DFT results

crystal; space group; theory; result
orthorhombic MgGa2 intermetallic; Pbam; r²SCAN; "unit cell volume 443.5 Å³; number of atoms in the cell 24; volume per atom 18.48 Å³"
rhombohedral GeSi3; R3m; GFN1-xTB (tight binding); "unit cell volume (hexagonal axes) 540.3 Å³; number of formula units Z 6"
hexagonal BaMgOPo; P63mc; PBEsol+U; "unit cell volume 221.4 Å³; number of formula units Z 2"
gallium phosphide; -; r²SCAN; "unit cell volume 161.8 Å³; number of atoms in the cell 8"
U5C2PS2; R-3m; r²SCAN; unit cell volume (hexagonal axes, Z = 3) 585.9 Å³
rock salt barium sulfide; -; PBE; "unit cell volume (Z = 4) 268.0 Å³; volume per atom 33.50 Å³"
cubic silver tetracyanoborate; P-43m; PET-OMAD-S (machine-learned potential); unit cell volume (10 atoms) 184.3 Å³
monoclinic aluminum niobate; -; HSE06; unit cell volume (Z = 4) 279.8 Å³